Simulation summary

crystal, space group, method, result
TlOsO3, #1, DFT (r2SCAN), volume of the conventional unit cell 558.4 Å³; number of atoms in the cell 40; volume per atom 13.96 Å³
Rh2Si, #62, HSEsol, conventional cell volume 151.9 Å³; number of formula units Z 4
InGaMgO4, #160, DFT-PBEsol, "unit cell volume (hexagonal axes, 21 atoms) 245.3 Å³"
BeZn2Se3, #44, PET-MAD-S 1.6 (machine-learned potential), cell volume V (Z = 2) 248.7 Å³